DFT results

According to r2SCAN, averaged at 300 K, over all directions, smirnite (Bi₂O₂(TeO₃)) has a mean hole mass of 2.08 mₑ.